Simulation summary

[r2SCAN] LaPtCuSn₂ in P2₁/m: mean interband ε2 from 800 to 2500 nm = 20
[r2SCAN] Rb₃MgH₅ in I4/mcm: mean on site force constant (Rb) = 26 N/m, mean on site force constant (Mg) = 137 N/m, mean on site force constant (H) = 38 N/m